Calculated properties

[r²SCAN+rVV10] CuAu(101) on BaF2(110) (fluorite structure): spacing = 2.20 Å
[r²SCAN+rVV10] Ni(111) on ZnGa2O4(001) (spinel structure): spacing = 1.68 Å
[r²SCAN+rVV10] Ag(111)–LaGaO3(010) (orthorhombic perovskite type) interface: spacing = 1.72 Å
[r²SCAN+rVV10] Sb(0001) on Sc2O3(110) (bixbyite structure): spacing = 2.22 Å
[r²SCAN+rVV10] Nb(110)–BaO(110) (rock salt type) interface: spacing = 1.99 Å
[r²SCAN+rVV10] Ni(111)–HfSiO4(101) (zircon type) interface: spacing = 2.09 Å